DFT results

ε1-Cu₃Ge (Pmmn, #59) / DFT-r2SCAN / interband ε2 at 0.5 eV: 53 / interband ε2 at 0.75 eV: 31 / interband ε2 at 1 eV: 20 / interband ε2 at 1.25 eV: 13 / interband ε2 at 1.5 eV: 11 / interband ε2 at 2 eV: 15
Y₅Pd₄Zn (P4/mmm, #123) / DFT-r2SCAN / interband ε2 at 3 eV: 5.6 / interband ε2 at 5 eV: 9.9
GdAl2 (Fd-3m) / DFT-r2SCAN / interband ε2 at 3 eV: 17 / interband ε2 at 5 eV: 8.5
ZrPd6Al5 (Cmmm) / DFT-r2SCAN / interband ε2 at 0.5 eV: 65 / interband ε2 at 0.75 eV: 41 / interband ε2 at 1 eV: 31 / interband ε2 at 1.25 eV: 23 / interband ε2 at 1.5 eV: 22 / interband ε2 at 2 eV: 18
Gd (Fm-3m) / DFT-r2SCAN / interband ε2 at 0.5 eV: 32 / interband ε2 at 0.75 eV: 24 / interband ε2 at 1 eV: 21 / interband ε2 at 1.25 eV: 24 / interband ε2 at 1.5 eV: 18 / interband ε2 at 2 eV: 14
CaHfZn17 (R3m) / DFT-r2SCAN / interband ε2 at 3 eV: 24 / interband ε2 at 5 eV: 5.0
Ba₂CuAgN (P2₁/m, #11) / r2SCAN+rVV10 / interband ε2 at 3 eV: 6.4 / interband ε2 at 5 eV: 3.7
Ti5Ru (P63/mmc) / DFT-r2SCAN / interband ε2 at 0.5 eV: 84 / interband ε2 at 0.75 eV: 51 / interband ε2 at 1 eV: 59 / interband ε2 at 1.25 eV: 47 / interband ε2 at 1.5 eV: 37 / interband ε2 at 2 eV: 20
ordered Mn₂NiGe₀.₅Si₀.₅ (P4̄m2, #115) / DFT-r2SCAN / interband ε2 at 3 eV: 18 / interband ε2 at 5 eV: 9.5
Ru₂FeSi (P4/mmm, #123) / DFT-r2SCAN / interband ε2 at 3 eV: 20 / interband ε2 at 5 eV: 8.7
La₂PdCuAs₂O₂ (P4̄m2, #115) / DFT-r2SCAN / interband ε2 at 3 eV: 10 / interband ε2 at 5 eV: 4.7
La₂Pd₃CuAs₄ (P4̄m2, #115) / DFT-r2SCAN / interband ε2 at 3 eV: 13 / interband ε2 at 5 eV: 7.9
La₃Ni₄ (Cmcm, #63) / DFT-r2SCAN / interband ε2 at 0.5 eV: 66 / interband ε2 at 0.75 eV: 50 / interband ε2 at 1 eV: 39 / interband ε2 at 1.25 eV: 28 / interband ε2 at 1.5 eV: 27 / interband ε2 at 2 eV: 24
Ca2Ag3Ga (Cm) / DFT-r2SCAN / interband ε2 at 0.5 eV: 85 / interband ε2 at 0.75 eV: 61 / interband ε2 at 1 eV: 37 / interband ε2 at 1.25 eV: 30 / interband ε2 at 1.5 eV: 21 / interband ε2 at 2 eV: 15
TbNiAl₄ (Cmcm, #63) / DFT-r2SCAN / interband ε2 at 0.5 eV: 55 / interband ε2 at 0.75 eV: 46 / interband ε2 at 1 eV: 33 / interband ε2 at 1.25 eV: 31 / interband ε2 at 1.5 eV: 30 / interband ε2 at 2 eV: 23
BiGe₅Te₄ (I4/mmm, #139) / r2SCAN+rVV10 / interband ε2 at 3 eV: 8.2 / interband ε2 at 5 eV: 1.1
WNi2Zn (P4/mmm) / DFT-r2SCAN / interband ε2 at 3 eV: 17 / interband ε2 at 5 eV: 12
Sr₂CaZnN (P4/mmm, #123) / r2SCAN+rVV10 / interband ε2 at 0.5 eV: 11 / interband ε2 at 0.75 eV: 18 / interband ε2 at 1 eV: 14 / interband ε2 at 1.25 eV: 12 / interband ε2 at 1.5 eV: 6.1 / interband ε2 at 2 eV: 3.5
Ag₅SiTe₆ (C2/m, #12) / r2SCAN+rVV10 / interband ε2 at 3 eV: 11 / interband ε2 at 5 eV: 6.6
ordered SrIn₃.₅Ga₀.₅ (P4̄m2, #115) / DFT-r2SCAN / interband ε2 at 3 eV: 15 / interband ε2 at 5 eV: 3.6
Sc₆Rh₅Si (Cmmm, #65) / DFT-r2SCAN / interband ε2 at 0.5 eV: 98 / interband ε2 at 0.75 eV: 68 / interband ε2 at 1 eV: 44 / interband ε2 at 1.25 eV: 26 / interband ε2 at 1.5 eV: 15 / interband ε2 at 2 eV: 8.0
LuCuIn (P6̄2m, #189) / DFT-r2SCAN / interband ε2 at 0.5 eV: 22 / interband ε2 at 0.75 eV: 38 / interband ε2 at 1 eV: 42 / interband ε2 at 1.25 eV: 33 / interband ε2 at 1.5 eV: 29 / interband ε2 at 2 eV: 16
wurtzite HgTe (P63mc) / r2SCAN+rVV10 / interband ε2 at 3 eV: 13 / interband ε2 at 5 eV: 4.2
Mg₆Pt₅Ga (Immm, #71) / DFT-r2SCAN / interband ε2 at 3 eV: 9.2 / interband ε2 at 5 eV: 6.0
HfPdAg (I4mm, #107) / DFT-r2SCAN / interband ε2 at 0.5 eV: 2.0 / interband ε2 at 0.75 eV: 7.2 / interband ε2 at 1 eV: 15 / interband ε2 at 1.25 eV: 19 / interband ε2 at 1.5 eV: 12 / interband ε2 at 2 eV: 14
Y₆GeS₄ (Cmcm, #63) / DFT-r2SCAN / interband ε2 at 0.5 eV: 65 / interband ε2 at 0.75 eV: 38 / interband ε2 at 1 eV: 29 / interband ε2 at 1.25 eV: 21 / interband ε2 at 1.5 eV: 17 / interband ε2 at 2 eV: 7.2
ordered ZnGa₀.₅Al₂.₅ (Cmcm, #63) / DFT-r2SCAN / interband ε2 at 0.5 eV: 217 / interband ε2 at 0.75 eV: 130 / interband ε2 at 1 eV: 67 / interband ε2 at 1.25 eV: 46 / interband ε2 at 1.5 eV: 34 / interband ε2 at 2 eV: 32
Hf3Ga (Cmcm) / DFT-r2SCAN / interband ε2 at 0.5 eV: 40 / interband ε2 at 0.75 eV: 30 / interband ε2 at 1 eV: 25 / interband ε2 at 1.25 eV: 27 / interband ε2 at 1.5 eV: 21 / interband ε2 at 2 eV: 22
NbIr₃In₂ (P4/mmm, #123) / DFT-r2SCAN / interband ε2 at 3 eV: 14 / interband ε2 at 5 eV: 11
Ca₄Pd₂Pt (R3̄m, #166) / DFT-r2SCAN / interband ε2 at 3 eV: 5.9 / interband ε2 at 5 eV: 4.5
Sc₅TiPd₆ (Immm, #71) / DFT-r2SCAN / interband ε2 at 3 eV: 6.0 / interband ε2 at 5 eV: 13
ordered CaMg₀.₅Zn₁.₅Si₂ (P4̄m2, #115) / DFT-r2SCAN / interband ε2 at 0.5 eV: 23 / interband ε2 at 0.75 eV: 12 / interband ε2 at 1 eV: 9.6 / interband ε2 at 1.25 eV: 8.9 / interband ε2 at 1.5 eV: 8.8 / interband ε2 at 2 eV: 17